Computed values

We ran r2SCAN on tetragonal MnRh₆V (P4/mmm) and found that its net spin moment is 0.0 μB/atom.
When monoclinic Co₆O₂₄P₇ (P2₁/m) is calculated with r²SCAN+U (remark: the magnetic order is undecided), the net spin moment is 0.0 μB/atom.
When tetragonal Ir₁₇Mg₃₆Mn (P4/mmm) is calculated with r2SCAN, the net spin moment is 0.0 μB/atom.
When rhombohedral AlCo₄Fe₂Ge (R-3m) is calculated with r2SCAN, the net spin moment is 1.4 μB/atom.